When Hf7O16Ti (P1) is calculated with r2SCAN meta-GGA, the electron effective mass mn* (density of states) is 18 m_0, the effective density of states in the conduction band at 300 K is 1.9e+21 cm⁻³, the energy separation between the two lowest conduction bands is 0.03 eV, the hole effective mass is 2.2 m_0, the mdh* is 2.6 m_0 and the effective valence band density of states (300 K) is 1.1e+20 cm⁻³.
When F2Ge2MnTe2 (P-4m2) is calculated with r2SCAN meta-GGA, the electron effective mass mn* (density of states) is 0.39 m_0, the effective density of states in the conduction band at 300 K is 6.2e+18 cm⁻³, the separation between the lowest conduction band and the next one of the same spin is 0.13 eV, the hole effective mass is 0.37 m_0, the mdh* is 1.1 m_0 and the effective valence band density of states (300 K) is 2.7e+19 cm⁻³.